Computed values

When MnBa₂Te₃ (Pnma, #62) is calculated with r²SCAN, the ΔE_f is -1.62 eV atom⁻¹.

When Ti4TaGe5 (P4/mmm) is calculated with r²SCAN, the ΔE_f is -0.32 eV atom⁻¹.

When C4Cl6 (C2/m) is calculated with r2SCAN+rVV10 (remark: doubtful: it includes the strain energy of another functional's geometry), the ΔE_f is 0.06 eV atom⁻¹.

We ran r²SCAN on Sn₅AuGe (P3m1, #156) (nonmagnetic calculation) and found that its ΔE_f is 0.00 eV atom⁻¹.

We ran r²SCAN on Ti₂CO (P3̄m1, #164) and found that its ΔE_f is -1.85 eV atom⁻¹.

We ran r²SCAN on Sn₃Gd₅ (P6₃/mcm, #193) and found that its ΔE_f is -0.82 eV atom⁻¹.

When In₂BaP₂ (R3̄m, #166) is calculated with GGA-PBEsol, the ΔE_f is -0.60 eV atom⁻¹.

We ran PBE0 on Cu₂CeSi₂ (I4/mmm, #139) and found that its ΔE_f is -0.68 eV atom⁻¹.

When AuNiNb₂ (P4/mmm, #123) is calculated with r²SCAN, the ΔE_f is -0.13 eV atom⁻¹.

When CoYK₂O₄ (Pm, #6) is calculated with GGA-PBEsol, the ΔE_f is -1.87 eV atom⁻¹.

We ran r2SCAN+rVV10 on ZrAgBa₂S₅ (Cmc2₁, #36) and found that its ΔE_f is -1.70 eV atom⁻¹.

We ran r2SCAN+U on starovaite (V₃Cu₅KO₁₃) and found that its ΔE_f is -1.67 eV atom⁻¹.